First-principles data

## CdZn2S3 (#9), Cd_Zn, Wyckoff position 4a at (0.0, 0.25, 0.5), chemical potentials most favourable to the defect
r2SCAN with HSE06 band edges results
defect formation energy E^f for a mid-gap Fermi level: 0.11 eV

## P-62m TaN(10-10) on F-43m BeTe(110)
r2SCAN+rVV10 results
minimum distance across the interface d_min: 1.65 angstrom
interface dipole: -1.10 eV

## LaYNi2Al4 (#38)
DFT-r2SCAN results
unscreened Drude plasma energy: 3.58 eV
minimum principal-axis bare plasma energy ħω_p,min: 2.82 eV
lowest plasmon excitation energy: 14.13 eV
localized surface plasmon resonance quality factor −ε1/ε2 at 633 nm: 0.02
total solar absorptance of an opaque surface: 44 %
daylight transmittance of a 10 nm film: 25 %

## ZrTi2Pd4As4 (Pm)
DFT-r2SCAN results
ħω_p: 0.88 eV
Fermi-surface rms average of vF: 1.87 ×10⁵ m/s
λ × ρ0: 127 ×10⁻¹⁶ Ω m²
ωp,min: 0.66 eV
Drude plasma energy (maximum over directions): 0.98 eV
resistivity scaling figure of merit ρλ for the best axis: 90.6 ×10⁻¹⁶ Ω m²

## TmPaSe4 (#12)
r2SCAN+rVV10 results
remark: 4f levels left out
distance to the convex hull: 22 meV/atom
crystallographic density Dx: 6.71 g/cm^3

## In2AlF9 (#150), electron transport
r2SCAN + spin-orbit coupling results
absolute Seebeck coefficient S(T = 900 K) at doping level N = 1e+18 cm⁻³: -554 μV/K
absolute Seebeck coefficient S(T = 900 K) at doping level N = 1e+19 cm⁻³: -357 μV/K
absolute Seebeck coefficient S(T = 900 K) at doping level N = 1e+20 cm⁻³: -172 μV/K

## Sr2SnGe2 (Cmmm)
DFT-r2SCAN results
imaginary part of the interband dielectric function at 3 eV: 12
imaginary part of the interband dielectric function at 5 eV: 6.1

## rock-salt CaS (Fm-3m), S vacancy
DD-RSH-CAM results
remark: further charges may be stable
(+2/+1) charge transition level above the VBM: 2.06 eV
(+2/+1) charge transition level below the CBM: 2.17 eV
(+1/0) charge transition level above the VBM: 3.22 eV
donor ionization energy (+1/0): 1.00 eV

## Ta4AlC3 MAX phase(10-10), terminated by Al (out of Ta4Al) over 4 Ta (out of Ta4Al) and 6 C
DFT-r2SCAN results
vacuum work function: 4.0 eV

## Ca8Rh3Pt2 (#65)
DFT-r2SCAN results
imaginary part of the interband dielectric function at 0.5 eV: 41
imaginary part of the interband dielectric function at 0.75 eV: 34
imaginary part of the interband dielectric function at 1 eV: 27
imaginary part of the interband dielectric function at 1.25 eV: 23
imaginary part of the interband dielectric function at 1.5 eV: 23
imaginary part of the interband dielectric function at 2 eV: 13

## Pb7STe6 (#12), S_i^0, 42 atoms per supercell, pure elements as reference
DFT-PBEsol results
E_form: 1.0 eV

## KNbO3/LaGa0.25Sc0.75O3 on PrScO3(001)
a dielectric-dependent hybrid + spin-orbit coupling results
valence band offset ΔEv (positive if lower in LaGa0.25Sc0.75O3): 0.240 eV
calculated band gap Eg of KNbO3: 2.821 eV
calculated band gap Eg of LaGa0.25Sc0.75O3: 6.370 eV

## CaNiSi (P4/nmm)
DFT-PBEsol results
lowest zone-center optical phonon frequency (negative if imaginary): 108.9 cm-1

## Li2AuTaTe4 (#12)
DFT-r2SCAN results
mean atomic volume: 25 Å³/atom

## CeYRh4 (F-43m)
DFT-r2SCAN results
mean atomic volume: 18 Å³/atom

## BaGeO3 (P212121), O 1s core level, reference: IrO2, in space group 136
DFT-r2SCAN results
binding energy relative to the valence band maximum: 528.24 eV
core-level binding energy shift: -1.76 eV
initial-state term of the binding energy shift ΔEB: -3.78 eV
final-state part of the XPS binding energy shift: 2.02 eV